Simulation summary

[r²SCAN] SrMgCu4 [F-43m, no. 216]: wavelength of the reflectance dip = 390 nm, reflectivity at the bottom of the spectral dip = 39 %
[HSE06] CaAg2Te2 [P-3m1, no. 164]: formation energy per atom = -0.85 eV/atom
[optB86b-vdW] WTlOI3Br [Cm] (remark: doubtful: it includes the strain energy of another functional's geometry): formation energy per atom = -1.02 eV/atom
[MACE-MPA-0 (machine-learned potential)] BaCoO2 [Cmcm] (remark: doubtful: it relaxed to a cell whose proportions differ from the given one's by over 8%): polycrystalline shear modulus in the Voigt-Reuss-Hill approximation = 29.44 GPa, aggregate Young's modulus Y (VRH) = 76.97 GPa, Poisson's ratio (Hill) = 0.307, polycrystalline longitudinal sound velocity = 4.404 km/s, aggregate shear-wave velocity VS = 2.323 km/s, Debye temperature (elastic) = 298.6 K
[a learned potential] amorphous lanthanum silicon aluminum oxide (La0.53Si0.28Al0.19O1.64): ρ_mass = 4.777 g/cm^3, number density = 67.287 atoms/nm³, average cation coordination number = 5.717
[r2SCAN+rVV10 with HSE06 band edges] Fm-3m CsF(100) on I4/mmm Ba3In2O6(001): valence band offset of the film with respect to the substrate = -2.77 eV, conduction band offset of the film with respect to the substrate = 2.46 eV
[HSE06] beta-Si3N4 [P63/m], Si on N's site next to Si on N's site: metastable (+/2+) charge transition level above the VBM = 1.54 eV, metastable (+/2+) charge transition level below the CBM = 4.24 eV, metastable (0/+) charge transition level above the VBM = 0.86 eV, metastable (0/+) charge transition level below the CBM = 4.91 eV, metastable (-/0) charge transition level above the VBM = 5.39 eV, metastable (-/0) charge transition level below the CBM = 0.38 eV
[r²SCAN] Mn4Ni15Sb [P4/mmm, no. 123]: Mn 3d PDOS at EF (states/eV/Mn atom) = 0.18, Ni 3d PDOS at EF (states/eV/Ni atom) = 0.47, Sb 5s PDOS at EF (states/eV/Sb atom) = 0.041, Sb 5p PDOS at EF (states/eV/Sb atom) = 0.25
[r2SCAN+U] BaFe2(PO4)2 [P1, no. 1], Ba 3d5/2 core level: binding energy relative to the valence band maximum = 778.66 eV
[HSE06] AgNOF4 [P2_1/c, no. 14]: calculated energy gap = 4.01 eV
[r2SCAN+rVV10] BaAgBi [P6_3/mmc, no. 194]: percent change in lattice parameter a per 1% change in volume = 0.20, % change in c per 1% change in cell volume = 0.60
[r2SCAN+rVV10] tetraarsenic tetrasulfide [C2/c, no. 15]: As-projected mean phonon frequency = 164 cm^-1, S-projected mean phonon frequency = 247 cm^-1
[r2SCAN+U] CaLaCrMoO6 [Pc, no. 7]: effective density of states at the valence band edge at 300 K = 2.6e+20 per cm³, separation of the two highest valence bands in the VBM spin channel = 0.00 eV, energy spacing ΔE between the α- and β-spin valence-band tops = 0.69 eV
[r2SCAN+U shifted to the HSE06 gap] TiV3O8 [P1, no. 1]: calculated absorption edge offset above Eg = 0.47 eV, direct absorption edge (α = 10 μm⁻¹) = 2.40 eV, direct contribution to the absorption coefficient at 589 nm = 0.00 per μm, ideal solar cell efficiency for a 0.5 μm thick absorber with direct absorption only = 11.7 %
[HSE06] NiTe5 [Cmmm, no. 65]: magnitude of the largest Ni magnetic moment within atomic spheres = 0.43 μ_B
[r²SCAN] Fe2Ni3 [C2/m, no. 12]: mean Fe Bader volume = 10.6 Å^3, mean Ni Bader volume = 11.4 Å^3